Hf2Zr4RuSn2 (Amm2)
functional: PBEsol
unit cell volume: 377.3 Å³
number of atoms in the cell: 18

Zn4SSe2Te (C2/m)
functional: PBEsol
unit cell volume: 301.9 Å³
number of atoms in the cell: 16
volume per atom: 18.87 Å³

monoclinic NiCs₂Te₃ (No. 11)
functional: r2SCAN+rVV10
unit cell volume (12 atoms): 462.1 Å³

monoclinic Sn₈Ba₃Li₄ (No. 12)
functional: r2SCAN
unit cell volume (Z = 2): 856.5 Å³

orthorhombic Ta₂InN₂ (No. 38)
functional: r2SCAN
unit cell volume: 136.5 Å³
number of atoms in the cell: 10

Pd3Ni5 (Cmmm)
functional: EAM (force field)
unit cell volume: 201.6 Å³
number of formula units Z: 2
volume per atom: 12.60 Å³

low-temperature 4H-MnSrO₃
functional: r2SCAN+U
unit cell volume: 467.2 Å³
number of formula units Z: 8

Mn3RhPd12 (P4/mmm)
functional: r2SCAN
unit cell volume (Z = 1): 237.3 Å³

triclinic HgCdZnO₃ (No. 1)
functional: PBEsol
unit cell volume: 178.1 Å³
number of atoms in the cell: 12

Cs4Cu2PSb (Amm2)
functional: PET-OMat-S (machine-learned potential)
unit cell volume (16 atoms): 601.3 Å³

monoclinic Sn₃SiC (No. 8)
functional: PBEsol
unit cell volume: 461.2 Å³
number of formula units Z: 4
volume per atom: 23.06 Å³

CaCuN (P42/mmc)
functional: PBEsol
unit cell volume: 89.39 Å³
number of formula units Z: 2

tetragonal ZnAg₂Sc₃ (No. 123)
functional: MACE-MPA-0 (machine-learned potential)
unit cell volume (6 atoms): 119.3 Å³
volume per atom: 19.88 Å³

Mo2SbP (P-6m2)
functional: LDA
unit cell volume: 65.24 Å³
number of formula units Z: 1

monoclinic ReMo₅K₂S₆ (No. 6)
functional: r2SCAN+rVV10
unit cell volume: 287.3 Å³
number of formula units Z: 1
volume per atom: 20.52 Å³

orthorhombic SnAlCuSc (No. 47)
functional: SevenNet-l3i5 (machine-learned potential)
unit cell volume: 73.15 Å³
number of formula units Z: 1
volume per atom: 18.29 Å³